| Formula | Symmetry | Case | Theory | Remark | Substitution energy [eV] |
|---|---|---|---|---|---|
| K2H2MnOF5 | P21/m | N substituting for O, 1 in 4 | vdW-DF2 | not the ground state; doubtful: it includes the strain energy of another functional's geometry | 4.0 |
| titanite-type CaGe2O5 | C2/c | Ir substituting for Ca, 1 in 4 | MACE-MPA-0 (machine-learned potential) | - | 8.7 |
| W3S4Te2 | Cm, #8 | As dopant on a Te site (site 1 of 2), 1 in every 6 substituted | vdW-DF | doubtful: it includes the strain energy of another functional's geometry | 0.4 |
| IrPTe | P21/c, #14 | Sb dopant on a P site, 1 in every 8 substituted | DFT (r2SCAN) | - | 1.0 |
| MgLa2MnO6 | R-3 | Li substituting for Mg, 1 in 4 | r²SCAN+rVV10 | - | 3.5 |
| ZnSiPAs | I212121 | Bi substituting for P, 1 in 8 | DFT (LDA) | doubtful: it includes the strain energy of another functional's geometry | 1.6 |